Computed values

PbFCl-type bismuth oxide bromide, p-type transport
functional: HSE06 with spin–orbit coupling
Seebeck coefficient at 600 K (doping 1e+18 per cm³): 764 μV/K
Seebeck coefficient at 600 K (doping 1e+19 per cm³): 566 μV/K
Seebeck coefficient at 600 K (doping 1e+20 per cm³): 369 μV/K
Seebeck coefficient at 600 K (doping 1e+21 per cm³): 186 μV/K

ordered Sn₀.₅Ge₀.₅Te in Pm, p-type transport
functional: r2SCAN with spin–orbit coupling
remark: The undoped crystal's own electrons and holes change the coefficient by 10 μV/K or more up to 10¹⁸ per cm³ at 300 K, up to 10¹⁹ at 600 K and up to 10¹⁹ at 900 K, and the second set's often at heavier doping and lower temperature too. Those values hang on the gap, and on giving electrons and holes the same relaxation time. r2SCAN usually makes a gap too narrow. HSE06 gives these bands a gap of 0.16 eV
Seebeck coefficient at 600 K (doping 1e+19 per cm³): 243 μV/K
Seebeck coefficient at 600 K (doping 1e+20 per cm³): 176 μV/K
Seebeck coefficient at 600 K (doping 1e+21 per cm³): 62 μV/K

Ba₂TiSe₂S₂ in I4/mmm, p-type transport
functional: r2SCAN with spin–orbit coupling
remark: The undoped crystal's own electrons and holes change the coefficient by 10 μV/K or more up to 10²⁰ per cm³ at 300 K, up to 10²⁰ at 600 K and up to 10²¹ at 900 K, and the second set's often at heavier doping and lower temperature too. Those values, of which some even have their sign reversed, hang on the overlap, and on giving electrons and holes the same relaxation time. r2SCAN can close a real gap. HSE06 gives these bands a gap of 0.36 eV
Seebeck coefficient at 600 K (doping 1e+18 per cm³): -47 μV/K
Seebeck coefficient at 600 K (doping 1e+19 per cm³): -37 μV/K
Seebeck coefficient at 600 K (doping 1e+20 per cm³): 69 μV/K
Seebeck coefficient at 600 K (doping 1e+21 per cm³): 126 μV/K

LiGe in I4₁/a, conduction electrons
functional: HSE06 with spin–orbit coupling
Seebeck coefficient at 600 K (doping 1e+18 per cm³): -6 μV/K
Seebeck coefficient at 600 K (doping 1e+19 per cm³): -9 μV/K
Seebeck coefficient at 600 K (doping 1e+20 per cm³): -33 μV/K
Seebeck coefficient at 600 K (doping 1e+21 per cm³): -73 μV/K

hafnium diselenide in R3̄m, p-type transport
functional: r2SCAN with spin–orbit coupling
remark: The undoped crystal's own electrons and holes change the coefficient by 10 μV/K or more up to 10¹⁸ per cm³ at 600 K and up to 10¹⁹ at 900 K, and the second set's often at heavier doping and lower temperature too. Those values hang on the gap, and on giving electrons and holes the same relaxation time. r2SCAN usually makes a gap too narrow. HSE06 gives these bands a gap of 0.83 eV
Seebeck coefficient at 600 K (doping 1e+18 per cm³): 395 μV/K
Seebeck coefficient at 600 K (doping 1e+19 per cm³): 331 μV/K
Seebeck coefficient at 600 K (doping 1e+20 per cm³): 166 μV/K
Seebeck coefficient at 600 K (doping 1e+21 per cm³): 60 μV/K

DyBi₂O₄I in P4/mmm, p-type transport
functional: r2SCAN with spin–orbit coupling
Seebeck coefficient at 600 K (doping 1e+18 per cm³): 683 μV/K
Seebeck coefficient at 600 K (doping 1e+19 per cm³): 484 μV/K
Seebeck coefficient at 600 K (doping 1e+20 per cm³): 287 μV/K
Seebeck coefficient at 600 K (doping 1e+21 per cm³): 108 μV/K

orthorhombic zinc germanium nitride, conduction electrons
functional: HSE06 with spin–orbit coupling
Seebeck coefficient at 600 K (doping 1e+18 per cm³): -390 μV/K
Seebeck coefficient at 600 K (doping 1e+19 per cm³): -201 μV/K
Seebeck coefficient at 600 K (doping 1e+20 per cm³): -65 μV/K

ditellurium pentoxide in P2₁, p-type transport
functional: HSE06 with spin–orbit coupling
Seebeck coefficient at 600 K (doping 1e+18 per cm³): 749 μV/K
Seebeck coefficient at 600 K (doping 1e+19 per cm³): 550 μV/K
Seebeck coefficient at 600 K (doping 1e+20 per cm³): 352 μV/K
Seebeck coefficient at 600 K (doping 1e+21 per cm³): 153 μV/K